1. Ti2TaWN2 (No. 99): r2SCAN meta-GGA unit-cell volume (Z = 1) 73.62 Å³